r2SCAN+rVV10 run on magnesium cadmium tin phosphide MgCdSn₂P₄ in I4̄, T/K = 300 finished: size of cubic forces relative to harmonic forces in per cent for classical thermal motion = 17, percentage of the inverse lifetime of heat-carrying phonons due to four-phonon collisions = 15, percent of lattice heat conduction due to interband phonon tunneling = 0.00
r2SCAN run on La₆RhIr₂ intermetallic in C2/c finished: 5d-projected electron count per Ir site in the occupied bands = 8.0, band center ε_5d − EF of occupied Ir states = -2.93 eV
r2SCAN+rVV10 run on La3BiN in Pm-3m finished: plasma frequency = 4.83 eV, Fermi-surface rms average of vF = 5.42 ×10⁵ m/s, bulk resistivity × electron mean free path = 12.0 ×10⁻¹⁶ Ω m²
r2SCAN run on Zr₅₇Ir₂₆Ta₁₇ metallic glass (remark: a learned potential made the glass) finished: mass per unit volume = 11.0 g/cm^3
r2SCAN+rVV10 run on a-Hf₀.₆₈Al₀.₁₇Si₀.₁₅O₀.₇₆₆N₀.₇₆₆ (remark: a learned potential made the glass) finished: constant-volume specific heat (harmonic approximation, 100 K) = 0.117 J/(g K), constant-volume specific heat (harmonic approximation, 150 K) = 0.175 J/(g K), constant-volume specific heat (harmonic approximation, 200 K) = 0.223 J/(g K), constant-volume specific heat (harmonic approximation, 250 K) = 0.262 J/(g K), constant-volume specific heat (harmonic approximation, 300 K) = 0.291 J/(g K), constant-volume specific heat (harmonic approximation, 400 K) = 0.332 J/(g K)
r2SCAN+rVV10 and r2SCAN run on Zn₂Ba₂Sb₂O in P6₃/mmc finished: wavenumber of the most intense infrared band = 459 cm⁻¹, absolute infrared intensity of the most intense band = 1463 km/mol, ΣI_IR = 3446 km/mol, highest polar longitudinal optical phonon frequency = 517 cm⁻¹
r2SCAN run on CaTa2Al4 in I4/mmm finished: calcium electric field gradient (Vzz) = 1.40 ×10²¹ V/m², Ca quadrupolar asymmetry parameter ηQ = 0.00, Ca quadrupolar coupling constant CQ (absolute value) = 1.38 MHz, highest-frequency Ca NQR line = 0.296 MHz, tantalum electric field gradient (Vzz) = -25.9 ×10²¹ V/m², Ta quadrupolar asymmetry parameter ηQ = 0.00
HSE06 run on Li₂VPO₄F₂ in Pnma finished: volume = 10 A^3/atom